Calculated properties

Task: estimate the PET-OMAD-S+D3(BJ) (machine-learned potential) result for SnSiSSe3 (space group P21/m) (remark: doubtful: it relaxed to a cell whose proportions differ from the given one's by over 8%).
Answer: bulk modulus K 46 GPa

Task: estimate the PET-OMat-S (machine-learned potential) result for Mg2Sc3Ag (space group P4/mmm).
Answer: bulk modulus K 54 GPa

Task: estimate the DFT-PBEsol result for SrCo3B (space group Imma).
Answer: bulk modulus K 112 GPa

Q: What does DFT-PBEsol give for Nb2NiRh3Al6 (space group I4mm)?
A: The bulk modulus K is 181 GPa.

Task: estimate the DFT-r2SCAN result for cubic double perovskite Sr2MgTeO6 (space group Fm-3m).
Answer: bulk modulus K 136 GPa

Task: estimate the DFT-r2SCAN result for Be5Al6O14 (space group P1).
Answer: bulk modulus K 154 GPa

Task: estimate the DFT-r2SCAN result for PaBC (space group Cmcm).
Answer: bulk modulus K 218 GPa

Task: estimate the DFT-r2SCAN result for CaCo2Ga (space group R-3m).
Answer: bulk modulus K 78 GPa

Task: estimate the DFT-PBEsol result for InAl3PAs3 (space group Pmm2).
Answer: bulk modulus K 71 GPa

Q: What does DFT-r2SCAN give for Zr4WC5 (space group C2/m)?
A: The bulk modulus K is 259 GPa.

Task: estimate the r2SCAN+rVV10 result for C12H13N3O (space group P-1).
Answer: bulk modulus K 12 GPa

Q: What does DFT-r2SCAN give for WRuIr2 (space group Cmcm)?
A: The bulk modulus K is 370 GPa.